* TiV3Zn2C2 (P3m1): r²SCAN unit-cell volume (8 atoms) 98.40 Å³
* MgYPdSi2 (F222): HISS unit-cell volume (Z = 4) 353.9 Å³, volume per atom 17.70 Å³
* Na2Pb5Cl12 (C2/m): r2SCAN+rVV10 unit-cell volume (Z = 2) 1068 Å³
* tetragonal potassium manganese fluoride (I4/mcm): PBEsol (remark: not the ground state) unit-cell volume (20 atoms) 289.7 Å³, volume per atom 14.48 Å³
* PdAl4Si (R-3m): PBEsol unit-cell volume (hexagonal axes) 313.3 Å³, number of atoms in the cell 18
* hexagonal niobium diboride: PBE unit-cell volume 27.70 Å³, number of formula units Z 1, volume per atom 9.234 Å³
* orthorhombic calcium manganite: PBE (remark: not the ground state) unit-cell volume 213.9 Å³, number of formula units Z 4
* LaYCu2O2Te2 (P4mm): PBEsol unit-cell volume 150.5 Å³, number of formula units Z 1
* HfV3O8 (C222): PBEsol unit-cell volume (24 atoms) 273.7 Å³
* C7H6N4Te3 (P-1): r2SCAN+D3(BJ) unit-cell volume 582.9 Å³, number of formula units Z 2
* SrTeF6 (C2/m): r²SCAN unit-cell volume 361.9 Å³, number of atoms in the cell 16
* beta-tin (I4_1/amd): PBE unit-cell volume 112.6 Å³, number of atoms in the cell 4, volume per atom 28.16 Å³
* CsHg4P2As (P4/mmm): PBEsol+D3(BJ) unit-cell volume 194.2 Å³, number of atoms in the cell 8
* silver orthovanadate (Ag3VO4) (R3m): r²SCAN unit-cell volume (hexagonal axes, Z = 3) 354.0 Å³, volume per atom 14.75 Å³
* TlLaSe2 (R-3m): r2SCAN+rVV10 unit-cell volume (hexagonal axes, Z = 3) 380.3 Å³, volume per atom 31.69 Å³
* V5Ge (Cmmm): MACE-MPA-0 (machine-learned potential) unit-cell volume (Z = 2) 160.0 Å³, volume per atom 13.33 Å³
* CoBO3 (C2/c): r²SCAN unit-cell volume 297.2 Å³, number of atoms in the cell 40
* TaTiN (P31m): r²SCAN unit-cell volume 114.2 Å³, number of formula units Z 3
* In5As4Sb (Imm2): PBEsol unit-cell volume 587.9 Å³, number of formula units Z 2
* C6H6S6 (P2_1/c): PET-OMat-S+D3(BJ) (machine-learned potential) unit-cell volume 464.4 Å³, number of atoms in the cell 36, volume per atom 12.90 Å³
* AuCu3-type YIn3 (Pm-3m): PET-OMat-S (machine-learned potential) unit-cell volume 101.3 Å³, number of atoms in the cell 4
* CsBrF2 (R-3m): SCAN (remark: doubtful: it relaxed to a cell whose proportions differ from the given one's by over 8%) unit-cell volume (hexagonal axes, 12 atoms) 356.8 Å³
* LaAlTa2O8 (Imm2): r2SCAN+D3(BJ) unit-cell volume 313.3 Å³, number of formula units Z 2
* ScAg3As2O8 (C2/m): TM unit-cell volume 373.4 Å³, number of formula units Z 2
* Co2NiPd5 (P2/m): MACE-MPA-0 (machine-learned potential) unit-cell volume (Z = 1) 111.8 Å³
* Sr6NbO8 (Fm-3m): r²SCAN unit-cell volume (Z = 4) 1030 Å³, volume per atom 17.17 Å³
* YbVO3 (Pnma): r2SCAN+U unit-cell volume 219.2 Å³, number of formula units Z 4, volume per atom 10.96 Å³
* Zn2LaPtGa (I4mm): PET-MAD-S 1.6 (machine-learned potential) unit-cell volume (10 atoms) 194.3 Å³
* Zn23SnMo8N32 (Cm): r2SCANh unit-cell volume 1568 Å³, number of atoms in the cell 128, volume per atom 12.25 Å³
* Ca3NiAg (P2_1/m): r²SCAN unit-cell volume (Z = 2) 269.4 Å³, volume per atom 26.94 Å³
* titanium tin carbide MAX phase (P6_3/mmc): r²SCAN unit-cell volume (Z = 2) 119.0 Å³
* Ti3Ni2In3 (P-62m): r²SCAN unit-cell volume (8 atoms) 133.8 Å³, volume per atom 16.72 Å³